{"formula": "hexagonal Sm2BiSb", "sg": "P6_3/mmc", "xc": "r2SCAN meta-GGA", "volumetric mass density [g/cm³]": 7.96, "E_hull (compound itself excluded from the hull) [meV per atom]": 47, "DOS(EF) [per eV per atom]": 0.14}
{"formula": "AcThPt2", "sg": "R-3m", "xc": "r2SCAN meta-GGA", "Th 5f orbital occupancy per atom": 0.6, "normalized first moment of the occupied Th 5f projected density of states about EF [eV]": -2.73, "Pt 5d orbital occupancy per atom": 8.8, "normalized first moment of the occupied Pt 5d projected density of states about EF [eV]": -3.89}
{"formula": "monoclinic Bi2ZnF8", "sg": "C2/m", "case": "CB electrons", "xc": "r2SCAN + SOC", "Seebeck coefficient at 300 K and a carrier concentration of 1e+18 cm⁻³ [μV K⁻¹]": -665, "Seebeck coefficient at 300 K and a carrier concentration of 1e+19 cm⁻³ [μV K⁻¹]": -467, "Seebeck coefficient at 300 K and a carrier concentration of 1e+20 cm⁻³ [μV K⁻¹]": -270, "Seebeck coefficient at 300 K and a carrier concentration of 1e+21 cm⁻³ [μV K⁻¹]": -89}
{"formula": "orthorhombic Ni14RuCu", "sg": "Amm2", "xc": "r2SCAN meta-GGA", "magnetic polarization J [T]": 0.77, "spin polarisation at the Fermi level [%]": -72}
{"formula": "AmSiF7", "sg": "P21", "xc": "HSE06 hybrid DFT", "calculated smallest direct gap [eV]": 3.71}
{"formula": "rhombohedral In6GaN7", "sg": "R3", "case": "-1.2% uniaxial strain parallel to [1-100]", "xc": "r2SCAN meta-GGA", "atomic volume [Å³/atom]": 14.9}
{"formula": "monoclinic Ba3Al2P4", "sg": "C2/c", "xc": "r2SCAN+rVV10", "me* (DOS) [m_0]": 1.6, "effective conduction band density of states (300 K) [per cm³]": 5.2e+19, "energy separation between the two lowest conduction bands [eV]": 0.03, "hole effective mass [m_0]": 0.59, "valence-band density-of-states effective mass [m_0]": 0.94, "NV (300 K) [per cm³]": 2.3e+19}
{"formula": "Ga5P3Te2S", "sg": "Pmm2", "xc": "r2SCAN meta-GGA", "mean Bader atomic volume of gallium [Å³]": 15.6, "mean Bader atomic volume of phosphorus [Å³]": 26.6, "mean Bader atomic volume of tellurium [Å³]": 36.0, "mean Bader atomic volume of sulfur [Å³]": 29.9}
{"formula": "triclinic barium germanate", "sg": "P-1", "xc": "r2SCAN meta-GGA", "average electron effective mass [m_0]": 0.46}
{"formula": "tetragonal UIrSi3", "sg": "I4mm", "xc": "r2SCAN meta-GGA", "first-neighbor distance r(Ir–Si) [Å]": 2.35, "first-neighbor distance r(U–Si) [Å]": 3.07}
{"formula": "monoclinic Ba6P2Br3Cl", "sg": "C2/m", "xc": "r2SCAN+rVV10", "lightness in the CIE L*a*b* color space": 46, "a*": -7, "CIE 1976 b* coordinate": -2, "CIELAB chroma C*": 7}
{"formula": "orthorhombic In2SnSiP4", "sg": "Fmm2", "xc": "r2SCAN meta-GGA", "In phonon band center [cm-1]": 110, "Sn phonon band center [cm-1]": 100, "Si phonon band center [cm-1]": 340, "P phonon band center [cm-1]": 275}
{"formula": "PbVO3", "sg": "P21/m", "case": "no spin", "xc": "WC", "remark": "doubtful: it includes the strain energy of another functional's geometry", "relative energy vs. FM start [meV per V atom]": 203.7}
{"formula": "orthorhombic Ag2Au2Zn", "sg": "Cmc2_1", "xc": "r2SCAN meta-GGA", "maximum ρλ over the transport axes [×10⁻¹⁶ Ω m²]": 14.7}
{"formula": "hexagonal ZrCo2Ga3", "sg": "P6/mmm", "xc": "r2SCAN meta-GGA", "first-neighbor distance r(Co–Ga) [Å]": 2.44, "first-neighbor distance r(Zr–Co) [Å]": 2.90}
{"formula": "B4PAs2Sb", "sg": "Pmm2", "xc": "DFT-LDA", "calculated E_gap [eV]": 0.63}